crystal; symmetry; theory; result
lithium azide; C2/m; r2SCAN+D4; unit cell volume (Z = 2) 84.24 Å³
Al1 In1 N2; P3m1; DFT (PBEsol); "unit cell volume 51.61 Å³; number of formula units Z 1"